First-principles data

formula, space group, theory, unit cell volume [Å³], number of atoms in the cell
rock-salt KBr, Fm-3m, PET-OMAD-S (machine-learned potential), 280.9, 8
Cu2HgSnTe4, No. 121, PBEsol, 471.6, 16